{"formula": "Ga3InAsP3", "sg": "Amm2, No. 38", "xc": "r2SCAN+rVV10", "volume of the conventional unit cell [Å³]": 351.8, "number of atoms in the cell": 16}
{"formula": "NbTi2SiGe5", "sg": "C2, No. 5", "xc": "MACE-MPA-0 (machine-learned potential)", "cell volume [Å³]": 284.8, "number of formula units Z": 2}
{"formula": "VTiGe4", "sg": "F222, No. 22", "xc": "HSE06 hybrid DFT", "cell volume (24 atoms) [Å³]": 357.5}
{"formula": "FeB-type TiB", "xc": "AM05", "unit-cell volume (8 atoms) [Å³]": 82.96}
{"formula": "ullmannite-type IrSbSe", "sg": "P213", "xc": "DFT-LDA", "conventional cell volume (12 atoms) [Å³]": 231.0}
{"formula": "A15 AlMo3", "xc": "HSE06 hybrid DFT", "unit-cell volume (Z = 2) [Å³]": 119.1}
{"formula": "D03 GaFe3", "xc": "AM05", "cell volume [Å³]": 181.4, "number of formula units Z": 4}
{"formula": "Al3Os", "sg": "P63/mmc, No. 194", "xc": "r2SCAN meta-GGA", "cell volume [Å³]": 123.2, "number of atoms in the cell": 8}